First-principles data

r2SCAN+rVV10 gives LiNa2Sb (P63/mmc, #194) an electron DOS effective mass of 0.20 m₀, a NC (300 K) of 2.2e+18 per cm³, an energy separation to the next conduction band of 1.89 eV, a hole mass of 0.94 m₀, a hole density-of-states effective mass of 2.7 m₀ and a Nv at 300 K of 1.1e+20 per cm³.
r²SCAN gives Tl3Sc2VS6 (C2/m) an electron DOS effective mass of 1.1 m₀, a NC (300 K) of 2.8e+19 per cm³, an energy separation to the next conduction band of the same spin of 0.80 eV, an opposite-spin CB edge relative to the overall CB minimum of 0.65 eV, a hole mass of 0.42 m₀ and a hole density-of-states effective mass of 0.46 m₀.
r²SCAN gives K2HfWO6 (Fm-3m) an electron DOS effective mass of 3.6 m₀, a NC (300 K) of 1.7e+20 per cm³, an energy separation to the next conduction band of 0.00 eV, a hole mass of 2.2 m₀, a hole density-of-states effective mass of 8.0 m₀ and a Nv at 300 K of 5.7e+20 per cm³.
r²SCAN gives Mo2GaCuO8 (C2/c, #15) an electron DOS effective mass of 2.0 m₀, a NC (300 K) of 7e+19 per cm³, an energy separation to the next conduction band of 0.31 eV, a hole mass of 4.0 m₀, a hole density-of-states effective mass of 6.4 m₀ and a Nv at 300 K of 4e+20 per cm³.
r2SCAN+U gives FeCsF4 (Pmma, #51) an electron DOS effective mass of 31 m₀, a NC (300 K) of 4.3e+21 per cm³, an energy separation to the next conduction band of the same spin of 0.00 eV, a hole mass of 5.4 m₀, a hole density-of-states effective mass of 11 m₀ and a Nv at 300 K of 8.7e+20 per cm³.
r²SCAN gives AcIn(PO4)2 (P-3) an electron DOS effective mass of 0.51 m₀, a NC (300 K) of 9e+18 per cm³, an energy separation to the next conduction band of 2.45 eV, a hole mass of 2.3 m₀, a hole density-of-states effective mass of 4.2 m₀ and a Nv at 300 K of 2.2e+20 per cm³.
r2SCAN+rVV10 gives C8H6S2 (P21/c, #14) an electron DOS effective mass of 7.5 m₀, a NC (300 K) of 5.2e+20 per cm³, an energy separation to the next conduction band of 0.00 eV, a hole mass of 4.2 m₀, a hole density-of-states effective mass of 4.2 m₀ and a Nv at 300 K of 2.1e+20 per cm³.
r²SCAN gives Na2ZnSi2O6 (C2/c) an electron DOS effective mass of 0.48 m₀, a NC (300 K) of 8.3e+18 per cm³, an energy separation to the next conduction band of 1.56 eV, a hole mass of 2.6 m₀, a hole density-of-states effective mass of 3.0 m₀ and a Nv at 300 K of 1.3e+20 per cm³.